First-principles data

Compound  Symmetry  Method  Result
Cr5Cu  Cmmm  PET-OMat-S (machine-learned potential)  unit cell volume (Z = 2) 142.5 Å³; volume per atom 11.87 Å³
LaBiAl₂O₆  I-42m  SevenNet-0 (machine-learned potential)  cell volume (20 atoms) 221.0 Å³